DFT results

hexagonal TaB<sub>2</sub> (10-12)/rhombohedral InGaZnO<sub>4</sub> (11-20) interface by r²SCAN+rVV10 with HSE06 band edges (remark: this method failed a lab check: a barrier's change between two metals on one substrate) => electron barrier 0.14 eV, hole barrier 2.85 eV
Pd(001) contact on GaAs(001) with As replaced by Sb at the interface, 1.56×10¹⁴ cm⁻² by HSE06 (remark: an idealized interface; the same calculation in r2SCAN failed its lab check on Si and Ge) => electron barrier 0.81 eV, hole barrier 0.54 eV
fcc Au (100)/tetragonal SnO (001) interface, fit 2 by r²SCAN+rVV10 with HSE06 band edges (remark: this method failed a lab check: a barrier's change between two metals on one substrate) => electron barrier -0.184 eV, hole barrier 0.426 eV